CaNi2Sb [R-3m] / r2SCAN / colour CIELAB (L*) 70 / colour CIELAB (a*) 4 / colour CIELAB (b*) -3 / colour CIELAB (C*) 5
AuZn2Ag [P4/mmm] / PBEsol+D3(BJ) / energy of formation -0.17 eV per atom
C12H24N2S2 [P-1], at 3 GPa / r2SCAN+D3(BJ) (remark: doubtful) / hole mass (harmonic mean over directions) 5.407 m_e
BiMg2FeO6 [R3] / r2SCAN+U / rms displacement at 298 K (O, c) 0.076 Å / rms displacement at 298 K (O, perpendicular to c) 0.071 Å
Au4Zn2Ga [Cmcm] / r2SCAN / absorption of a small sphere in water (400 to 700 nm) 13 μm²/μm³ / absorption of a small sphere in water (700 to 1350 nm) 2.8 μm²/μm³
AlB3P4 [Cm], +1.6% biaxial strain in the (010) plane, other dimensions held / GFN1-xTB (tight binding) / energy relative to the unstrained cell 6.986 meV/atom / mean in-plane stress, positive in tension 4.729 GPa
Ti4CrN4 [I4/m] / r2SCAN / bulk modulus 215 GPa
C13H16I2N4O [P-1] / r2SCAN+rVV10 shifted to the HSE06 gap / onset of direct absorption at 1 per μm 2.80 eV / computed onset above band gap 0.05 eV / onset of direct absorption at 10 per μm 3.11 eV / direct absorption at 589 nm 0.00 per μm / efficiency of an ideal solar cell 0.5 μm thick by direct absorption 6.9 %
Ca4BiPO [I4mm] / r2SCAN / mean on site force constant (Ca) 88 N/m / mean on site force constant (Bi) 80 N/m / mean on site force constant (P) 73 N/m / mean on site force constant (O) 128 N/m
Ti3Se2S4 [C2/m] / MACE-MPA-0 (machine-learned potential) (remark: doubtful: it includes the strain energy of another functional's geometry) / energy of mixing from TiSe2 and TiS2 in the P-3m1 structure -16.17 meV/atom
B1 BaS / HSE06 / computed least direct gap 3.25 eV [measured: smallest direct gap = 3.94 eV (NaCl structure, 2 K, at X)]
Au2InTe3 [Cc] / r2SCAN+rVV10 / mean Bader charge (Au) -0.27 e / mean Bader charge (In) 0.76 e / mean Bader charge (Te) -0.08 e
Si–Y–O–N glass (34.1 at.% Si, 8 at.% Y, 13.3 at.% O and 44.6 at.% N) / r2SCAN+rVV10 (remark: a learned potential made the glass) / density 3.504 g/cm³ / Young's modulus 181.836 GPa / mean coordination of the cations 4.455 / mean bond length 1.910 Å / formation energy -1.633 eV/atom
ZnZrF6 [Fm-3m] / r2SCAN / bulk modulus 90 GPa
Cu3NbTe3Se [R3m], conduction electrons / r2SCAN+SOC (remark: The undoped crystal's own electrons and holes change the coefficient by 10 μV/K or more up to 10¹⁸ per cm³ at 900 K, and the second set's often at heavier doping and lower temperature too. Those values hang on the gap, and on giving electrons and holes the same relaxation time. r2SCAN usually makes a gap too narrow. HSE06 gives these bands a gap of 1.40 eV) / highest power factor over relaxation time (300 K) 14 ×10¹⁰ W/(m K² s) / highest power factor over relaxation time (600 K) 29 ×10¹⁰ W/(m K² s) / highest power factor over relaxation time (900 K) 38 ×10¹⁰ W/(m K² s)
Ni2PdGa [P4/mmm] / r2SCAN / mean Bader charge (Ni) -0.01 e / mean Bader charge (Pd) -0.53 e / mean Bader charge (Ga) 0.56 e
Hf2Ir3Si [R-3m] / r2SCAN / elastic constant (C11) 455 GPa / elastic constant (C12) 149 GPa / elastic constant (C13) 149 GPa / elastic constant (C33) 468 GPa / elastic constant (C44) 78.9 GPa / elastic constant (C14) -1.5 GPa
fcc Al(100)/tetragonal RbAlF4(001) / r2SCAN+rVV10 (remark: this method failed a lab check: work of separation) / work of separation 0.130 J/m²
Ti4AlCO2 [P6_3/mmc] / r2SCAN / reflectance (450 nm) 49 % / reflectance (550 nm) 52 % / reflectance (633 nm) 57 % / reflectance (650 nm) 57 %
YAg3S2Cl2 [R-3m] / r2SCAN / energy of formation -1.09 eV per atom
Tl5Sn3Br12 [P-62m] / r2SCAN+rVV10 / electrons per atom (filled shells, Tl 6s) 2.0 / band centre from the Fermi level (filled shells, Tl 6s) -3.89 eV / electrons per atom (filled shells, Tl 6p) 0.8 / electrons per atom (filled shells, Sn 5s) 1.9 / band centre from the Fermi level (filled shells, Sn 5s) -5.22 eV / electrons per atom (filled shells, Sn 5p) 1.5
La5Si2As [I4/mcm] / r2SCAN / log moment slope with log volume 1.47 / hydrostatic bulk modulus 52.3 GPa
InAsS3 [Pnma], H_i, in the growth that favours it most / r2SCAN+rVV10 with HSE06 band edges (remark: further charges may be stable) / formation energy with Fermi level in mid gap 0.31 eV
CrMo2Se4S2 [Pc], at 600 K / r2SCAN+rVV10 / median speed (heat carriers along the worst direction) 1.4 km/s / median lifetime (heat carriers along the worst direction) 64 ps
pectolite (NaCa2Si3O8(OH)) / r2SCAN / elastic constant (C45) 0.1 GPa / elastic constant (C46) -2.6 GPa / elastic constant (C56) 0.8 GPa
VFeSb [P6_3/mmc] / PBEsol (remark: doubtful) / spin polarisation near the Fermi level 12.39 % / largest spin moment on one atom 0.330 μB
TaNbWCu [P4mm] / r2SCAN / resistivity times mean free path, ρλ (in the basal plane) 9.347 10⁻¹⁶ Ω m² / resistivity times mean free path, ρλ (along c) 8.233 10⁻¹⁶ Ω m²
Mg4Ni [I4/m] / r2SCAN / field gradient Vzz (Mg) 0.95 ×10²¹ V/m² / field gradient's asymmetry (Mg) 0.11 / quadrupole coupling size (Mg) 4.57 MHz / highest NQR line (Mg) 1.37 MHz / field gradient Vzz (Ni) -1.59 ×10²¹ V/m² / field gradient's asymmetry (Ni) 0.00
Sr6RhN [C2/m] / r2SCAN+rVV10 / resistivity times mean free path along worst axis 57.4 ×10⁻¹⁶ Ω m² / spin polarisation of current -18 %
Ba2InGe [P2_1/m] / r2SCAN / shear modulus 17.6 GPa / Young's modulus 43.6 GPa / Poisson ratio 0.24 / density 5.12 g/cm³ / hydrostatic bulk modulus 27.7 GPa / universal anisotropy index 0.45
SrW2O6 [C2/m], at 300 K / r2SCAN+U / frequency below which heat is carried in 100 nm grains (50%) 63 cm-1 / frequency below which heat is carried in 100 nm grains (90%) 266 cm-1
NiTi2O5 [Cmcm] / r2SCAN+U / energy of formation -2.75 eV per atom